Computed values

According to r²SCAN, intermetallic ThZr2Co9(11-26) (space group R-3m, no. 166) has a work function φ of 3.76 eV. At the r²SCAN level, Cu3Au-type LiAu3(211) shows a work function φ of 4.40 eV. According to r²SCAN, C14 MoFe2(0001) (Mo termination above 3 Fe) has a work function φ of 3.97 eV. At the r²SCAN level, the (111) surface of rock-salt SnP (space group Fm-3m) (ending in P over Sn) shows a work function φ of 4.94 eV. At the r²SCAN level, cadmium silicon arsenide(100) (space group P-4m2, no. 115) (SiAs termination above CdAs) shows a work function φ of 4.64 eV. According to r²SCAN, the (0001) surface plane of hafnium gallium carbide (Hf2GaC) (space group P63/mmc, no. 194) (Hf termination above C) has a work function φ of 4.70 eV. At the r²SCAN level, niobium diarsenide(20-1) (space group C2/m, no. 12) (As termination above As and Nb) shows a work function φ of 4.99 eV. At the r²SCAN level, the (01-12) surface plane of platinum aluminum oxide (PtAlO2) (space group R-3m, no. 166) shows a work function φ of 4.76 eV. According to r²SCAN, the (001) surface plane of neptunium silicide (NpSi) (space group Cmcm, no. 63) (6.8 Å film) has a work function φ of 4.03 eV. At the MGGAC level, iron(11-20) (space group P6/mmm, no. 191) (5.7 Å film) (remark: doubtful) shows a work function φ of 5.15 eV. Experimentally, Fe (phase not stated) has a work function of 4.68 eV (one particular crystal face). At the BLYP+SOC level, intermetallic CeGa2(11-20) (space group P6/mmm, no. 191) (4.2 Å film) shows a work function φ of 3.60 eV. At the r²SCAN level, the (011) surface plane of manganese boride (Mn3B4) (space group Immm, no. 71) (half a layer of Mn termination above Mn and B) shows a work function φ of 3.84 eV. According to MVS, a (100) slab of Pd8 Sb1 Te2 (about 7 Å thick (on the ordered crystal's own axes), with S for the outermost Te) has a work function φ of 4.82 eV. According to r²SCAN, the (0001) surface of Ti3Bi2 (space group R-3m) (ending in 2 Bi over Bi) has a work function φ of 4.61 eV. At the r²SCAN level, the (100) surface of Sr2CoAuN (space group P4/mmm) (ending in SrAu over SrCoN) shows a work function φ of 2.65 eV. At the r2SCAN+rVV10 level, the (10-17) surface plane of lithium tin telluride (LiSnTe2) (space group R-3m, no. 166) shows a work function φ of 4.56 eV. At the r²SCAN level, the (101) surface plane of chromium iron germanide (CrFe6Ge) (space group P4/mmm, no. 123) (2 Fe termination above 2 Fe and 2 Fe) shows a work function φ of 3.84 eV. According to vdW-DF, the (11-20) surface of Ti4SiC2Sb (space group P-6m2) (4.7 Å film) has a work function φ of 3.49 eV. At the r²SCAN level, the (100) surface of BaIrIn2 (space group Cmcm) (ending in BaIrIn2 over BaIrIn2) shows a work function φ of 3.40 eV. According to SOGGA, intermetallic Ru3PtNi2(100) (space group Pmma, no. 51) (5.6 Å film) has a work function φ of 4.95 eV. At the r²SCAN level, the (10-11) surface plane of magnesium rhodium antimonide (Mg3Rh4Sb) (space group R-3m, no. 166) (Rh termination above Mg, Rh and Sb) shows a work function φ of 3.90 eV. According to PBEsol, the (11-20) surface plane of palladium telluride (Pd12Te) (space group R-3, no. 148) has a work function φ of 4.87 eV. According to r2SCAN+U, the (100) surface plane of titanium tantalum oxide (Ti15TaO32) (space group P-4m2, no. 115) (Ti3TaO8 termination above Ti4O8) has a work function φ of 3.69 eV. At the r²SCAN level, the (001) surface plane of lithium iridium oxide (LiIrO3) (space group Pmma, no. 51) shows a work function φ of 4.28 eV. According to r²SCAN, FeB-type titanium monoboride(211) has a work function φ of 3.80 eV. At the r²SCAN level, intermetallic NdZnSn(0001) (space group P63/mmc, no. 194) (half a layer of Nd termination above Sn) shows a work function φ of 1.96 eV. At the r2SCAN+rVV10 level, intermetallic Fe2Zn(110) (space group I4/mmm, no. 139) shows a work function φ of 4.81 eV. At the LDA level, the (101) surface of Hf5N4 (space group I4/m) (11.5 Å film) shows a work function φ of 3.56 eV. According to r²SCAN, intermetallic Fe2MoAl(100) (space group Fm-3m, no. 225) (half a layer of Fe termination above MoAl) has a work function φ of 4.15 eV. At the r²SCAN level, intermetallic La2Ni2Zn3Al(001) (space group Cm, no. 8) (Zn termination above La) shows a work function φ of 3.94 eV. According to r²SCAN, the (113) surface plane of manganese germanide (Mn8Ge) (space group Fmmm, no. 69) has a work function φ of 3.80 eV. At the r²SCAN level, the (010) surface plane of lithium iridium boride (LiIrB) (space group Fddd, no. 70) (B termination above 2 Ir) shows a work function φ of 5.20 eV.